compound; symmetry; case; method; remark; ΔE vs. FM start [meV per Mn atom]
lithium manganese zirconium selenide Li2MnZrSe4; P2/m; spins alternating (010) planes; SOGGA; doubtful: it includes the strain energy of another functional's geometry; -26.17